Simulation summary

compound & symmetry & method & remark & result \\
\hline
Tb$_5$Br$_8$ & C2/m, no. 12 & r2SCAN+rVV10 & 4f moments left out & volume scaling exponent of the magnetic moment -1.67; bulk modulus under hydrostatic loading 25.2 GPa \\
NiIr$_3$O$_6$ & P2/m, no. 10 & r2SCAN+U & - & volume scaling exponent of the magnetic moment 0.01; bulk modulus under hydrostatic loading 231 GPa \\
CaMn3V4O12 & C2/m & r2SCAN+U & - & volume scaling exponent of the magnetic moment 0.20; bulk modulus under hydrostatic loading 210 GPa \\
TiTa2Se4S2 & P3m1 & r2SCAN+rVV10 & - & volume scaling exponent of the magnetic moment 0.84; bulk modulus under hydrostatic loading 32.0 GPa \\
Sc$_2$Zr$_2$Co$_2$In$_5$ & P2/m, no. 10 & r2SCAN meta-GGA & - & volume scaling exponent of the magnetic moment 1.86; bulk modulus under hydrostatic loading 85.7 GPa \\
Mn$_6$O$_5$F$_7$ & P1, no. 1 & r2SCAN+U & - & volume scaling exponent of the magnetic moment 0.03; bulk modulus under hydrostatic loading 66.8 GPa \\
YFeCuGe$_2$ & I$\bar{4}$m2, no. 119 & r2SCAN meta-GGA & - & volume scaling exponent of the magnetic moment 0.91 \\
FeNi$_3$ & Cmmm, no. 65 & r2SCAN meta-GGA & - & volume scaling exponent of the magnetic moment 0.54; bulk modulus under hydrostatic loading 206 GPa \\
In$_2$Ir$_2$O$_7$ & Fd$\bar{3}$m, no. 227 & r2SCAN meta-GGA & - & volume scaling exponent of the magnetic moment 0.04; bulk modulus under hydrostatic loading 217 GPa \\
Ba$_2$Sr$_2$In$_2$N & I4$_1$/amd, no. 141 & r2SCAN meta-GGA & - & volume scaling exponent of the magnetic moment -1.20; bulk modulus under hydrostatic loading 30.6 GPa \\
Mn$_3$PdPt$_{12}$ & P4/mmm, no. 123 & r2SCAN meta-GGA & - & volume scaling exponent of the magnetic moment 0.47; bulk modulus under hydrostatic loading 231 GPa \\
TaWMn$_4$ & P$\bar{3}$m1, no. 164 & r2SCAN meta-GGA & - & volume scaling exponent of the magnetic moment 2.33; bulk modulus under hydrostatic loading 125 GPa \\
YHf2Zn9 & R-3m & r2SCAN meta-GGA & - & volume scaling exponent of the magnetic moment -0.01; bulk modulus under hydrostatic loading 107 GPa \\
BaIrZnIn$_2$ & P4/mmm, no. 123 & r2SCAN meta-GGA & - & volume scaling exponent of the magnetic moment 4.07; bulk modulus under hydrostatic loading 71.1 GPa \\
Mn$_2$FeGe & P4/mmm, no. 123 & r2SCAN meta-GGA & - & volume scaling exponent of the magnetic moment 0.96; bulk modulus under hydrostatic loading 107 GPa \\
Zr$_5$MnSb$_2$ & I4/mcm, no. 140 & r2SCAN meta-GGA & - & volume scaling exponent of the magnetic moment 0.89; bulk modulus under hydrostatic loading 111 GPa \\
ScCrO4 & Fddd & r2SCAN+U & - & volume scaling exponent of the magnetic moment 0.57; bulk modulus under hydrostatic loading 156 GPa \\
Pd8Au3 & C2/m & r2SCAN meta-GGA & - & volume scaling exponent of the magnetic moment 2.42; bulk modulus under hydrostatic loading 174 GPa \\
NbVSnC & P$\bar{3}$m1, no. 164 & r2SCAN meta-GGA & - & volume scaling exponent of the magnetic moment 11.5; bulk modulus under hydrostatic loading 158 GPa \\
Sc$_6$Co$_2$Pd & Immm, no. 71 & r2SCAN meta-GGA & - & volume scaling exponent of the magnetic moment 6.67; bulk modulus under hydrostatic loading 81.7 GPa \\
HfTiNi & Cmcm & r2SCAN meta-GGA & - & volume scaling exponent of the magnetic moment 15.0; bulk modulus under hydrostatic loading 141 GPa \\
Sc$_6$FeZn$_5$ & Immm, no. 71 & r2SCAN meta-GGA & - & volume scaling exponent of the magnetic moment 2.68; bulk modulus under hydrostatic loading 79.5 GPa \\
Fe$_2$Pd$_3$Pt$_3$ & Pmmm, no. 47 & r2SCAN meta-GGA & - & volume scaling exponent of the magnetic moment 0.22; bulk modulus under hydrostatic loading 217 GPa \\
Ni$_8$Ir$_2$Zn & C2/m, no. 12 & r2SCAN meta-GGA & - & volume scaling exponent of the magnetic moment 1.42; bulk modulus under hydrostatic loading 225 GPa \\